* AuPd<sub>8</sub>Ca<sub>3</sub> (space group R3m): DFT (r2SCAN) interband ε2 (0.5 eV) 93, interband ε2 (0.75 eV) 50, interband ε2 (1 eV) 33, interband ε2 (1.25 eV) 32, interband ε2 (1.5 eV) 25, interband ε2 (2 eV) 15
* Zn<sub>5</sub>Pd<sub>4</sub>Ir (space group P4/mmm): DFT (r2SCAN) interband ε2 (3 eV) 9.9, interband ε2 (5 eV) 6.7
* langasite-type NbAl<sub>3</sub>Ca<sub>3</sub>Si<sub>2</sub>O<sub>14</sub>: DFT (r2SCAN) compliances at 0 K (S11 + S12) 5.52 1/TPa, compliances at 0 K (S13) -1.81 1/TPa, compliances at 0 K (S33) 5.45 1/TPa
* RhNb<sub>2</sub>Ti<sub>5</sub> (space group Fmm2): DFT (r2SCAN) states at the Fermi level 1.30 per eV per atom